With r2SCAN, we obtain for Y3Au4Ga7 in C2/m an energy above hull of 2 meV/atom, a cohesive energy of 3.96 eV/atom, a states at Fermi level of 0.28 per eV per atom, an unenhanced Sommerfeld coefficient of 9.1 mJ/(mol K²), a density of 9.61 g/cm³ and a formation energy with spin-orbit coupling of -0.697 eV/atom.
With r2SCAN, we obtain for CuAl2CrTi2S8 in Cm a vibrational entropy (50 K) of 17 J/(mol K), a vibrational entropy (100 K) of 80 J/(mol K), a vibrational entropy (200 K) of 223 J/(mol K), a vibrational entropy (298 K) of 336 J/(mol K), a vibrational entropy (600 K) of 563 J/(mol K) and a vibrational entropy (1000 K) of 738 J/(mol K).
With r2SCAN, we obtain for PaCuGeO in #129 an energy above hull of 0.0 meV/atom, a cohesive energy of 5.94 eV/atom, a states at Fermi level of 0.22 per eV per atom, an unenhanced Sommerfeld coefficient of 2.08 mJ/(mol K²), a density of 10.37 g/cm³ and a formation energy with spin-orbit coupling of -1.701 eV/atom.
Calculations on Ni5Ir in #65 with r2SCAN yield an energy above hull of 23 meV/atom, a cohesive energy of 5.05 eV/atom, a states at Fermi level of 1.14 per eV per atom, an unenhanced Sommerfeld coefficient of 16.20 mJ/(mol K²), a density of 11.92 g/cm³ and a formation energy with spin-orbit coupling of 0.011 eV/atom.
With first-order quasi-harmonic phonons in HSE06 (with r2SCAN's k-mesh correction), we obtain for Y2CdN in #63 a mean linear thermal expansion at 300 K by HSE06 of 11.23 10⁻⁶/K, a mean linear thermal expansion from 300 to 1000 K by HSE06 of 12.0 10⁻⁶/K, a mean Grüneisen parameter at 300 K by HSE06 of 1.48, a thermal pressure coefficient at 300 K by HSE06 of 2.78 MPa/K, a Reuss bulk modulus at 300 K by HSE06 of 80.4 GPa and a heat capacity at constant pressure at 300 K by HSE06 of 93.6 J/(mol K).
With r2SCAN, we obtain for TiMoPt2 in #123 an energy above hull of 88 meV/atom, a cohesive energy of 6.07 eV/atom, a states at Fermi level of 0.52 per eV per atom, an unenhanced Sommerfeld coefficient of 4.88 mJ/(mol K²), a density of 14.66 g/cm³ and a formation energy with spin-orbit coupling of -0.648 eV/atom.
Calculations on La12Ir6In in #204 with r2SCAN yield an energy above hull of 63 meV/atom, a cohesive energy of 5.50 eV/atom, a states at Fermi level of 0.77 per eV per atom, an unenhanced Sommerfeld coefficient of 34.4 mJ/(mol K²), a density of 8.55 g/cm³ and a formation energy with spin-orbit coupling of -0.622 eV/atom.
Calculations on TiCu3Al2 in #123 with PBEsol+DMFT yield an electronic heat capacity coefficient γ of 13.284 mJ/(mol K²).
Calculations on ordered Sn0.25Ge0.75O2 in #65 with r2SCAN yield a lowest optical phonon at the zone centre (negative if imaginary) of 147.7 cm⁻¹, a mean linear thermal expansion coefficient at 300 K of 4.658 10⁻⁶/K, a mean Grüneisen parameter at 300 K of 1.132, a heat capacity at constant pressure at 300 K of 52.29 J/(mol K) and an entropy at 298.15 K of 43.05 J/(mol K).
With r2SCAN, we obtain for TiW3 in #71 an isochoric heat capacity (50 K) of 22.0 J/(mol K), an isochoric heat capacity (100 K) of 59.2 J/(mol K), an isochoric heat capacity (200 K) of 86.0 J/(mol K), an isochoric heat capacity (298 K) of 93.2 J/(mol K), an isochoric heat capacity (600 K) of 98.0 J/(mol K) and an isochoric heat capacity (1000 K) of 99.2 J/(mol K).
Calculations on ordered NiTe0.25S0.75 in #6 with PBEsol+DMFT yield an electronic heat capacity coefficient γ of 4.454 mJ/(mol K²).
With r2SCAN, we obtain for Fe3Ni2 in #123 an energy above hull of 18 meV/atom, a cohesive energy of 4.73 eV/atom, a states at Fermi level of 0.67 per eV per atom, an unenhanced Sommerfeld coefficient of 7.90 mJ/(mol K²) and a density of 8.36 g/cm³.